According to DFT (r2SCAN), the 119Sn Mössbauer spectrum of Sn2Ag3Si3P6 [No. 217] has an isomer shift against CaSnO3 or SnO2 (Sn) of 2.50 mm/s, a quadrupole splitting (Sn) of 1.12 mm/s, a field gradient Vzz (Sn) of -13.5 ×10²¹ V/m² and a field gradient's asymmetry (Sn) of 0.00.